Mg4MoRh5 [P4/mmm] by DFT (r2SCAN) => reflectance dip wavelength 390 nm, R at the reflectance dip 48 %
ScRhPdSn [F-43m] by DFT (r2SCAN) => reflectance dip wavelength 580 nm, R at the reflectance dip 35 %